First-principles data

Within r²SCAN+rVV10 with HSE06 band edges, interstitial H in CuTiPSe5 in P-1 (in the growth that favours it most) is found to have a ΔEf(q = +1) with the Fermi energy at the VBM of 0.45 eV, a ΔEf(q = 0) with the Fermi energy at the VBM of 1.17 eV and a ΔEf(q = -1) with the Fermi energy at the VBM of 2.00 eV. Within r²SCAN+rVV10 with HSE06 band edges, At vacancy in Cs2ZnAt4 in P21/m (site 4f at 0.45 0.51 0.71, in the growth that favours it most) is found to have a ΔEf(q = +1) with the Fermi energy at the VBM of -0.60 eV, a ΔEf(q = 0) with the Fermi energy at the VBM of 1.56 eV and a ΔEf(q = -1) with the Fermi energy at the VBM of 3.72 eV. Within r²SCAN with HSE06 band edges, F_i in NH4CsF2 in Pnma (Δμ from equilibrium with the host's decomposition products) is found to have a ΔEf(q = 0) with the Fermi energy at the VBM of 3.09 eV and a ΔEf(q = -1) with the Fermi energy at the VBM of 5.95 eV. Al_Sn in Ag2CdSnS4 in Pc (at the chemical potential limit most favorable to the defect) was studied in r²SCAN+rVV10 with HSE06 band edges (remark: further charges may be stable), where its ΔEf(q = +1) with the Fermi energy at the VBM equals 1.50 eV and its ΔEf(q = -1) with the Fermi energy at the VBM equals 1.21 eV.